compound & space group & method & F$_{vib}$(50 K) [meV/atom] & F$_{vib}$(100 K) [meV/atom] & F$_{vib}$(200 K) [meV/atom] & F$_{vib}$(298 K) [meV/atom] & F$_{vib}$(600 K) [meV/atom] & F$_{vib}$(1000 K) [meV/atom] \\
\hline
Ba1 Fe2 O4 & Cmc2$_1$ & r2SCAN+U & 59 & 57 & 44 & 24 & -77 & -266 \\
α-PbO & - & r2SCAN+rVV10 & 40 & 35 & 15 & -14 & -145 & -376 \\
ordered Mg$_{0.75}$Hg$_{0.25}$Te & P$\bar{4}$3m & r2SCAN+rVV10 & 24 & 17 & -10 & -48 & -209 & -481 \\
As2 Mg3 O8 & P2$_1$/c & DFT (r2SCAN) & 79 & 78 & 70 & 56 & -20 & -175 \\